Simulation summary

| crystal | symmetry | theory | result |
|---|---|---|---|
| MnAl2Sb2(PO4)6 | R-3 | r²SCAN+U | closest P–O contact distance 1.49 angstrom; closest Al–O contact distance 1.83 angstrom; closest Sb–O contact distance 1.95 angstrom; closest Mn–O contact distance 2.30 angstrom |
| Ca$_{6}$V$_{2}$N$_{6}$H | R$\bar{3}$ | r²SCAN | closest V–N contact distance 1.82 angstrom; closest Ca–N contact distance 2.45 angstrom; closest Ca–H contact distance 2.69 angstrom |
| NaSnVO$_{5}$ | C2/c | r²SCAN | closest V–O contact distance 1.71 angstrom; closest Sn–O contact distance 1.96 angstrom; closest Na–O contact distance 2.25 angstrom |
| Mg$_{3}$CoNi$_{2}$ | Fd$\bar{3}$m | r²SCAN | closest Co–Ni contact distance 2.41 angstrom; closest Mg–Ni contact distance 2.77 angstrom |